formula & space group & case & method & remark & result \\
\hline
sodium actinium plutonium oxide (Na$_{2}$AcPuO$_{6}$) & P2$_{1}$/c & - & r²SCAN & - & hull distance 28 meV per atom; E$_{coh}$ per atom 5.22 eV per atom; calculated density 6.83 g cm⁻³; formation energy per atom including spin-orbit coupling -2.688 eV per atom \\
potassium arsenide (K$_{2}$As$_{3}$) & Fmmm & - & HSE06 & - & computed energy gap 0.83 eV \\
Nb2WMo4 & Fmm2 & at 2 GPa & PBEsol & - & computed energy gap 0.00 eV \\
zirconium germanate & I4$_{1}$/amd & - & r²SCAN & - & B/G 2.38; compressional wave velocity 7.87 km/s; shear wave velocity 4.08 km/s; average elastic wave velocity v$_{m}$ 4.57 km/s; Debye temperature 598 K; glass limit of κ$_{lat}$ 1.7 W/m·K \\
Ag2Zn(CO3)2 & C2/m & - & r²SCAN shifted to the HSE06 gap & - & direct absorption edge (α = 1 μm⁻¹) 4.14 eV; computed offset of the absorption onset above the band gap 1.01 eV; direct absorption edge (α = 10 μm⁻¹) 5.97 eV; absorption coefficient at 589 nm from direct transitions 0.00 per μm; η$_{max}$ of an ideal 0.5 μm thick solar cell (direct transitions only) 0.1 % \\
KBrCl$_{2}$ & R$\bar{3}$m & +3% shear deformation between [1$\bar{1}$00] and [0001] & r²SCAN+rVV10 & - & computed direct band gap 2.873 eV \\
titanium gallium nitride (Ti$_{2}$GaN) & P6$_{3}$/mmc & - & r²SCAN & - & N 2p orbital occupancy per atom 4.1; band center ε_2p − E$_{F}$ of occupied N states -5.66 eV \\
Ca$_{6}$Si$_{5}$N$_{2}$ & Pmmn & - & r²SCAN & - & plasma frequency 2.02 eV; square root of the mean-square Fermi velocity 5.26 ×10⁵ m/s; product of resistivity and mean free path 64.9 ×10⁻¹⁶ Ω m²; minimum plasma energy ħω_p 0.48 eV; maximum plasma energy ħω_p 3.30 eV; ρλ product along the best axis 24.6 ×10⁻¹⁶ Ω m² \\
CaRhPtGa$_{2}$ intermetallic & P4/nmm & - & r²SCAN & metallic, and in good metals electrons carry most of the heat & B/G 3.99; compressional wave velocity 4.23 km/s; shear wave velocity 1.83 km/s; average elastic wave velocity v$_{m}$ 2.07 km/s; Debye temperature 233 K; glass limit of κ$_{lat}$ 0.63 W/m·K \\
strontium palladium phosphide (SrPdP) & P2$_{1}$3 & - & r²SCAN & - & interband contribution to ε$_{2}$ at 3 eV 9.8; interband contribution to ε$_{2}$ at 5 eV 4.9 \\
barium platinum indium antimonide (Ba$_{2}$Pt$_{4}$In$_{3}$Sb) & P$\bar{4}$m2 & - & r²SCAN & - & EFG tensor eigenvalue V$_{zz}$ for Ba 0.68 ×10²¹ V/m²; magnitude of C$_{Q}$(Ba) 3.86 MHz; highest-frequency Ba NQR line 1.98 MHz; EFG tensor eigenvalue V$_{zz}$ for Sb -11.2 ×10²¹ V/m²; EFG asymmetry parameter η at the Sb site 0.00 \\
tin ruthenium telluride (Sn$_{2}$RuTe$_{2}$) & P2$_{1}$ & (100) face & r²SCAN+rVV10 & - & surface energy σ 0.55 J m-2 \\
Nb$_{6}$WMo$_{5}$ intermetallic & Immm & - & r²SCAN & - & average QTAIM atomic volume of Nb 14.9 Å3; average QTAIM atomic volume of W 19.9 Å3; average QTAIM atomic volume of Mo 18.2 Å3 \\
MgYAuGa intermetallic & F$\bar{4}$3m & - & BEEF-vdW & - & mean density of states in a window of roughly ±0.2 eV centred on E$_{F}$ 0.334 states/eV per atom; ⟨v$_{F}$⟩ 8.394 10⁵ m/s \\
Sc2Pt3Si5 & Cmc21 & - & r²SCAN & - & plasma frequency 1.66 eV; square root of the mean-square Fermi velocity 3.19 ×10⁵ m/s; product of resistivity and mean free path 62.2 ×10⁻¹⁶ Ω m²; minimum plasma energy ħω_p 1.12 eV; maximum plasma energy ħω_p 1.88 eV; ρλ product along the best axis 47.9 ×10⁻¹⁶ Ω m² \\
TiCuAl intermetallic & Cmcm & - & r²SCAN & - & real dielectric function ε$_{1}$(633 nm) 0.69; ε$_{2}$ at 633 nm 20 \\